First-principles data

AMSET without the carriers' screening of phonons (r²SCAN's bands fitted to HSE06's, with spin-orbit coupling) gives Ag$_{3}$O$_{4}$V (C2/c, #15) an electron mobility at 900 K (AMSET) of 2 cm² V⁻¹ s⁻¹, a peak n-type thermoelectric power factor S²σ at 900 K from AMSET of 5.0 μW/(cm K²), a Seebeck coefficient calculated with AMSET at 900 K and an electron concentration of 10¹⁹ cm⁻³ of -511 uV/K, a peak n-type ZT at 900 K with an assumed lattice thermal conductivity of 0.37, an electron mobility μ$_{e}$ at 900 K along the second-highest-mobility axis (AMSET) of 2 cm² V⁻¹ s⁻¹ and an inverse electron lifetime due to polar phonons in the impurity-free crystal at 900 K of 563.4 per ps.
AMSET without the carriers' screening of phonons (r²SCAN's bands fitted to HSE06's, with spin-orbit coupling) gives AgS$_{2}$Sc (R3m, #160) an electron mobility at 900 K (AMSET) of 6 cm² V⁻¹ s⁻¹, a peak n-type thermoelectric power factor S²σ at 900 K from AMSET of 17.7 μW/(cm K²), a Seebeck coefficient calculated with AMSET at 900 K and an electron concentration of 10¹⁹ cm⁻³ of -516 uV/K, a peak n-type ZT at 900 K with an assumed lattice thermal conductivity of 0.92, an electron mobility μ$_{e}$ at 900 K along the second-highest-mobility axis (AMSET) of 8 cm² V⁻¹ s⁻¹ and an inverse electron lifetime due to polar phonons in the impurity-free crystal at 900 K of 350.4 per ps.